r2SCAN+rVV10 predicts that C9H7AgN2 in P21, monoclinic has a gap slope with pressure of -212 meV/GPa, a computed gap slope with log volume of 1.90 eV, a computed least direct gap slope with log volume of 2.36 eV and a hydrostatic bulk modulus of 9.0 GPa. r2SCAN+rVV10 gives YBi2Cu2O4Se2 in I4/mmm a mean linear thermal expansion at 300 K of 12.4 ppm/K, a mean linear thermal expansion from 300 to 1000 K of 13.2 ppm/K, a fully quasi harmonic thermal expansion at 300 K of 13.2 ppm/K, a mean Gruneisen parameter at 300 K of 1.18, a thermal pressure at 300 K of 2.6 MPa/K and a zero point swelling of 0.56 % of volume. DFT-PBEsol predicts that Ga substituting for Pt (site 1 of 2) in a sheet of HfTiPt2Se8 (1 in 4) has a computed widest gap near the Fermi level of 0.540 eV and a computed gap between filled and empty levels of 0.000 eV. r2SCAN+rVV10, against HSE06's band edges gives magnesium-site silver (Ag(Mg)) in Mg2TeSe in R3m, rhombohedral a defect's acceptor level, above the valence-band top of 1.13 eV, a defect's deepest level, from the nearer band edge of 1.13 eV, a peak of the defect's emission of 1.24 eV and a defect's classical barrier to capture of 1.48 eV. PBE0 gives the yttrium-strontium pair (Y(Hf)–Sr(Hf)) in HZO in Pc, monoclinic (alloy in an ordered configuration) (remark: the host may rearrange around Sr_Hf–Y_Hf(+1)) a transition level above valence band (+1/0) of 1.04 eV. DFT (r2SCAN) gives delta-NiIn in Pm-3m, cubic a phonon energy below which half of the resistivity at 77 K lies of 9.7 meV. r2SCAN+rVV10 gives C7H14N2O4 in P-1, triclinic a gap slope with pressure of 76.4 meV/GPa, a computed gap slope with log volume of -1.14 eV, a computed least direct gap slope with log volume of -1.18 eV and a hydrostatic bulk modulus of 14.9 GPa. HSE06+BSE predicts that FeC6Sn2N6 in P-3, trigonal has an energy of the lowest bright exciton of 4.168 eV and a refractive index at 589 nm with excitons of 2.224. DFT (r2SCAN) gives LaPd6Au in P4/mmm, tetragonal an interband ε2 (0.5 eV) of 41, an interband ε2 (0.75 eV) of 24, an interband ε2 (1 eV) of 27, an interband ε2 (1.25 eV) of 26, an interband ε2 (1.5 eV) of 23 and an interband ε2 (2 eV) of 15. r2SCAN + SOC gives 2H-tungsten ditelluride (remark: The undoped crystal's own electrons and holes change the coefficient by 10 μV/K or more up to 10¹⁹ per cm³ at 900 K, and the second set's often at heavier doping and lower temperature too. Those values hang on the gap, and on giving electrons and holes the same relaxation time. r2SCAN usually makes a gap too narrow. HSE06 gives these bands a gap of 0.98 eV) a undoped Seebeck coefficient (a, 600 K) of -39 μV/K, a undoped Seebeck coefficient (a, 900 K) of -77 μV/K, a undoped Seebeck coefficient (c, 600 K) of -574 μV/K and a undoped Seebeck coefficient (c, 900 K) of -361 μV/K. DFT (r2SCAN) predicts that BaSrZnN2 in I4mm, tetragonal has an energy above hull of 33 meV/atom, a cohesive energy of 3.61 eV/atom and a density of 5.07 g/cm³. DFT (r2SCAN) predicts that Ca4PNSe in Cmcm, orthorhombic has a bulk over shear modulus of 1.39, a longitudinal sound speed of 6.31 km/s, a transverse sound speed of 3.82 km/s, a mean sound speed of 4.22 km/s, a Debye temperature of 444 K and a minimum lattice thermal conductivity of 0.97 W/(m K).